Computed values

Formula & Space group & Theory & Remark & Formation energy referenced to the Fm-3m phases of ZrN and HfN [meV/atom] \\
\hline
HfZrN2 & P4/mmm & WC & doubtful: it includes the strain energy of another functional's geometry & 0.505 \\